First-principles data

Au3PtCa2Ge4 (P-4m2) | DFT-r2SCAN | unit-cell volume (10 atoms): 201.9 Å³
δ-MgB2H8 | DFT-PBEsol | unit-cell volume (Z = 2): 183.3 Å³
InPbCl3 (R3c) | DFT-r2SCAN | cell volume V (hexagonal axes): 951.0 Å³ | number of formula units Z: 6
InSbSTe2 (Imm2) | SevenNet-l3i5 (machine-learned potential) | unit cell volume (Z = 4): 580.3 Å³
CuZr2P2 (P63/mmc) | DFT-PBEsol | cell volume V (Z = 2): 160.2 Å³
chalcopyrite silver gallium sulfide (I-42d) | DFT-PBEsol | volume of the conventional unit cell: 335.4 Å³ | number of formula units Z: 4 | volume per atom: 20.96 Å³
MoW4Ta2 (R-3m) | rVV10 | cell volume V (hexagonal axes, 21 atoms): 355.6 Å³
FeLa4Sb2S10 (Pbcm) | DFT (LDA) | cell volume V (68 atoms): 1418 Å³
Nb3V2N5 (Amm2) | PET-OMAD-S (machine-learned potential) | cell volume V (Z = 2): 195.8 Å³ | volume per atom: 9.789 Å³
WNbN2I2 (Cm) | PBE+D3(BJ) | unit cell volume: 216.8 Å³ | number of atoms in the cell: 12
AgPdY2 (P4/mmm) | r2SCAN+SOC | conventional cell volume (4 atoms): 90.42 Å³
PtLiAsS2 (Cmc21) | DFT-PBE | cell volume: 374.0 Å³ | number of atoms in the cell: 20
CdSn4S5 (I4/mmm) | SevenNet-l3i5 (machine-learned potential) | cell volume V: 490.8 Å³ | number of formula units Z: 2
Al5Ni2Pt2Ru (P4mm) | PET-OMat-S (machine-learned potential) | volume of the conventional unit cell: 134.2 Å³ | number of formula units Z: 1
HfAu3NaTe4 (P-43m) | DFT-PBEsol | unit cell volume (9 atoms): 272.3 Å³
ZnY3C (Cmcm) | DFT-PBEsol | unit cell volume (20 atoms): 436.2 Å³